Simulation summary

Rb₂RuO₄ [No. 62] was studied in r2SCAN, where its unit cell volume (Z = 4) equals 556.1 Å³.
CuGaBr₄ [No. 12] was studied in SevenNet-l3i5+D3(BJ) (machine-learned potential), where its unit cell volume equals 299.8 Å³ and its number of formula units Z equals 2.
Within optB88-vdW, CaLiZrIn [No. 216] is found to have a unit cell volume (Z = 4) of 385.4 Å³ and a volume per atom of 24.09 Å³.
Zr₂Co [No. 140] was studied in PBE, where its unit cell volume equals 221.4 Å³, its number of atoms in the cell equals 12 and its volume per atom equals 18.45 Å³.
Within LDA, Bi₄Sb₃Se [No. 6] is found to have a unit cell volume (Z = 1) of 242.2 Å³.
ZrPd₅Ga [No. 123] was studied in r2SCAN, where its unit cell volume (Z = 1) equals 112.7 Å³.
Sc₂TiO₅ [No. 11] was studied in HSE06, where its unit cell volume equals 398.1 Å³ and its number of formula units Z equals 4.
Within r2SCAN, NbP₄O₁₂ [No. 15] is found to have a unit cell volume (Z = 4) of 896.2 Å³ and a volume per atom of 13.18 Å³.
Within SevenNet-l3i5 (machine-learned potential), bct Sn [No. 139] is found to have a unit cell volume of 56.22 Å³, a number of atoms in the cell of 2 and a volume per atom of 28.11 Å³.
TiTa₅Ir₂ [No. 115] was studied in r2SCAN, where its unit cell volume (8 atoms) equals 133.7 Å³.
Within r2SCAN+rVV10, Hg3CdSe4 [I-42m] is found to have a unit cell volume (16 atoms) of 461.6 Å³.
RbPbAs [No. 156] was studied in r2SCAN+rVV10, where its unit cell volume equals 104.1 Å³ and its number of atoms in the cell equals 3.
LaAg₃Se₃ [No. 148] was studied in r2SCAN+rVV10, where its unit cell volume (hexagonal axes) equals 1032 Å³, its number of formula units Z equals 6 and its volume per atom equals 24.58 Å³.
Cu₂CdSnSe₃S [No. 8] was studied in r2SCAN, where its unit cell volume equals 378.7 Å³ and its number of atoms in the cell equals 16.
MnCoP [Pnma] was studied in PBE, where its unit cell volume equals 135.2 Å³ and its number of atoms in the cell equals 12.
Within LDA, L12 ScGa₃ is found to have a unit cell volume of 64.23 Å³ and a number of formula units Z of 1.